Tl$_3$InPu$_2$Te$_6$ [C2/m, No. 12]
functional: r2SCAN+rVV10
net magnetic moment: 0.00 μB per atom

Fe$_6$ZnP$_4$ [Amm2, No. 38]
functional: r2SCAN meta-GGA
net magnetic moment: 0.53 μB per atom

K$_2$LaAg(BO$_3$)$_2$ [P2$_1$/c, No. 14]
functional: r2SCAN meta-GGA
net magnetic moment: 0.00 μB per atom

Co$_3$BiO$_8$ [R-3m, No. 166], pressure: 20 GPa
functional: HSE06 hybrid DFT
net magnetic moment: 0.17 μB per atom